Simulation summary

At the r2SCAN+U level, MnCuO2 (C2/m) (gap: HSE06, wavelength: 589, thickness: 50) shows a calculated Kane energy E_P of the lowest direct interband transition of 0.25 eV.

According to r2SCAN+rVV10, chalcopyrite AgAlS2 (I-42d) has a calculated Kane energy E_P of the lowest direct interband transition of 1.89 eV.

At the r2SCAN level, Ti3GeO8 (C222) (gap: HSE06, wavelength: 589, thickness: 500) shows a calculated Kane energy E_P of the lowest direct interband transition of 0.01 eV.